First-principles data

When Ta6VOs (space group I4/mmm) is calculated with DFT-r2SCAN, the site moments (V) is 0.99 μB. We ran DFT-r2SCAN on VMnNiPt (space group Pmmm, #47) and found that its site moments (V) is -1.84 μB, its site moments (Mn) is 3.44 μB, its site moments (Ni) is 0.40 μB and its site moments (Pt) is 0.12 μB. We ran DFT-r2SCAN on Sc$_{3}$Hf$_{3}$FeBi$_{2}$ (space group P-62m, #189) and found that its site moments (Sc) is 0.15 μB and its site moments (Fe) is 2.24 μB. When Ti$_{2}$FeIr (space group Fm-3m, #225) is calculated with DFT-r2SCAN, the site moments (Ti) is -0.42 μB, the site moments (Fe) is 1.97 μB and the site moments (Ir) is 0.19 μB.